Calculated properties

Task: estimate the r2SCAN+D3(BJ)-ATM result for MgY2F8 (C2/m) (-1.5% uniaxial strain along [010]) (remark: without LO-TO splitting).
Answer: highest-frequency Γ mode without LO–TO splitting 607 cm^-1